Simulation summary

Within PBEsol, La3PAs2 in Immm is found to have a unit cell volume (12 atoms) of 334.7 Å³. Within BLYP, karrooite (magnesium dititanate) in Cmcm, no. 63 is found to have a cell volume V (32 atoms) of 385.8 Å³. Within PET-OMAD-S (machine-learned potential), Zn2Cd3S3Te2 in C2 is found to have a cell volume V (20 atoms) of 510.5 Å³. Within r2SCAN+U, chromium hafnium molybdenum fluoride (Cr8Hf7MoF48) in I4/mmm, no. 139 is found to have a unit cell volume of 2171 Å³ and a number of formula units Z of 2. strontium lead titanium oxide (SrPbTi2O6) in Pmm2, no. 25 was studied in N12, where its unit cell volume equals 121.9 Å³ and its number of atoms in the cell equals 10. Within PBEsol, Li2HgSiS3Se in Cm is found to have a cell volume (Z = 2) of 336.3 Å³ and a volume per atom of 21.02 Å³. neodymium ditelluride in P4/nmm, no. 129 was studied in BEEF-vdW, where its unit-cell volume (6 atoms) equals 190.2 Å³. tin silicide (SnSi2) in I4/mmm, no. 139 was studied in GFN1-xTB (tight binding), where its volume of the conventional unit cell equals 100.4 Å³ and its number of atoms in the cell equals 6. Ge2ON2 in Cmc2_1, no. 36 was studied in r2SCAN, where its volume of the unit cell (20 atoms) equals 276.0 Å³ and its volume per atom equals 13.80 Å³. Within HSE06, dipotassium trisulfide in Cmc2_1, no. 36 is found to have a cell volume V (Z = 4) of 560.6 Å³. Within PBEsol, alpha-quartz-type carbon dioxide is found to have a volume of the unit cell (Z = 3) of 64.54 Å³. hexagonal strontium nickelate in P6_3/mmc, no. 194 was studied in PBEsol+U, where its unit cell volume equals 113.9 Å³, its number of formula units Z equals 2 and its volume per atom equals 11.39 Å³. Cs4SSe in R-3m, no. 166 was studied in PBEsol, where its volume of the unit cell (hexagonal axes) equals 808.8 Å³ and its number of formula units Z equals 3. rubidium lutetium hafnium oxide (RbLuHf2O6) in Ima2, no. 46 was studied in r2SCAN+rVV10, where its unit cell volume equals 522.8 Å³ and its number of formula units Z equals 4. thallium bismuth bromide (TlBi2Br7) in P-1, no. 2 was studied in r2SCAN+rVV10, where its unit cell volume (Z = 2) equals 670.0 Å³. ScInZnSe3 in Cmcm was studied in PBEsol, where its conventional cell volume (Z = 4) equals 561.2 Å³. Within MACE-MPA-0 (machine-learned potential), Ag4TiS4 in I-42m is found to have a volume of the unit cell (Z = 2) of 408.3 Å³. Within MACE-MPA-0 (machine-learned potential), Na6O2ClI in P4/mmm is found to have a unit cell volume of 206.6 Å³, a number of atoms in the cell of 10 and a volume per atom of 20.66 Å³. Within PBE, lanthanum lutetium aluminum oxide (La2LuAlO6) in R-3, no. 148 is found to have a volume of the unit cell (hexagonal axes, 30 atoms) of 387.1 Å³. Within r2SCAN+rVV10, intermetallic TaRuOsIn in F-43m, no. 216 is found to have a volume of the unit cell of 253.9 Å³ and a number of atoms in the cell of 16. Within AM05, face-centered cubic palladium is found to have a unit cell volume of 57.52 Å³, a number of atoms in the cell of 4 and a volume per atom of 14.38 Å³. Al2ZnGeN4 in I-42m, no. 121 was studied in PBEsol, where its cell volume V equals 174.1 Å³ and its number of formula units Z equals 2. CuAu-ordered GaAlAs2 in P-4m2, no. 115 was studied in GFN1-xTB (tight binding), where its unit cell volume (4 atoms) equals 91.20 Å³. Within HSE06+D3(BJ), C3H6N8O6 in P-1, no. 2 is found to have a conventional cell volume (Z = 2) of 466.3 Å³.